Simulation summary

Lu(SeO3)F (space group P21/c, #14) by DFT (r2SCAN) -> electron effective mass m_n* (density of states) 2.9 m_0, effective density of states in the conduction band at room temperature 1.2e+20 per cm³, energy offset of the second conduction band from the first 0.00 eV, m_h* 3.2 m_0, hole DOS effective mass 7.6 m_0, valence-band effective DOS at room temperature 5.3e+20 per cm³
Mg4P6ON12 (space group I-43m) by DFT (r2SCAN) -> electron effective mass m_n* (density of states) 0.62 m_0, effective density of states in the conduction band at room temperature 1.2e+19 per cm³, energy offset of the second conduction band from the first 1.20 eV, m_h* 3.8 m_0, hole DOS effective mass 12 m_0, valence-band effective DOS at room temperature 1.1e+21 per cm³
K2TeF7 (space group C2/c, #15) by DFT (r2SCAN) -> electron effective mass m_n* (density of states) 9.9 m_0, effective density of states in the conduction band at room temperature 7.8e+20 per cm³, energy separation to the next conduction band of the same spin 4.35 eV, m_h* 13 m_0, hole DOS effective mass 17 m_0, valence-band effective DOS at room temperature 1.8e+21 per cm³
C14H12N2O3 (space group Cc, #9) by r²SCAN+rVV10 -> electron effective mass m_n* (density of states) 7.3 m_0, effective density of states in the conduction band at room temperature 4.9e+20 per cm³, energy offset of the second conduction band from the first 0.00 eV, m_h* 4.1 m_0, hole DOS effective mass 12 m_0, valence-band effective DOS at room temperature 1.1e+21 per cm³
C13H11N3O3 (space group Pc) by r²SCAN+rVV10 -> electron effective mass m_n* (density of states) 2.4 m_0, effective density of states in the conduction band at room temperature 9.4e+19 per cm³, energy offset of the second conduction band from the first 0.01 eV, m_h* 9.7 m_0, hole DOS effective mass 9.3 m_0, valence-band effective DOS at room temperature 7.1e+20 per cm³
Li2ScNpSe4 (space group P2/m) by DFT (r2SCAN) -> electron effective mass m_n* (density of states) 0.47 m_0, effective density of states in the conduction band at room temperature 8.2e+18 per cm³, energy separation to the next conduction band of the same spin 0.08 eV, energy of the opposite-spin conduction band minimum above the CBM 0.23 eV, m_h* 0.67 m_0, hole DOS effective mass 1.0 m_0
TlCd3Cl7 (space group C2/m, #12) by r²SCAN+rVV10 -> electron effective mass m_n* (density of states) 0.66 m_0, effective density of states in the conduction band at room temperature 1.4e+19 per cm³, energy offset of the second conduction band from the first 1.84 eV, m_h* 1.0 m_0, hole DOS effective mass 1.5 m_0, valence-band effective DOS at room temperature 4.5e+19 per cm³
NaLiZrSe3 (space group P21/m) by DFT (r2SCAN) -> electron effective mass m_n* (density of states) 2.5 m_0, effective density of states in the conduction band at room temperature 9.7e+19 per cm³, energy offset of the second conduction band from the first 0.14 eV, m_h* 0.55 m_0, hole DOS effective mass 1.1 m_0, valence-band effective DOS at room temperature 2.8e+19 per cm³